Computed values

PBEsol predicts that triclinic Sn₂Au₃AgS₄Te₂ (P1) has a density of 7.024 g/cm³, a mean distance to the nearest neighbour of 2.438 Å, a lattice constant a of 6.944 Å, a lattice constant b of 7.017 Å, a lattice constant c of 7.121 Å and a mean distance from Ag to its 4 nearest neighbours of 2.629 Å.